Computed values

* Ga2SiTe (#122), aluminum interstitial (Al_i): r2SCAN+rVV10 (remark: with one Ga atom pushed out of its site, may include the filling of a band, with the framework broken) single-atom aluminum binding energy in the host -2.35 eV